{"compound": "cubic lanthanum copper arsenide (La3Cu3As4)", "space_group": "No. 220", "method": "a learned potential, Reuss's bound at 300 K, on a structure that the potential relaxed and DFT didn't", "Reuss-averaged bulk modulus B_R at 300 K (ML potential) [GPa]": 85.7}
{"compound": "orthorhombic tantalum nickel telluride (TaNi2Te2)", "space_group": "No. 62", "method": "a learned potential, Reuss's bound at 300 K, on a structure that the potential relaxed and DFT didn't", "Reuss-averaged bulk modulus B_R at 300 K (ML potential) [GPa]": 41.2}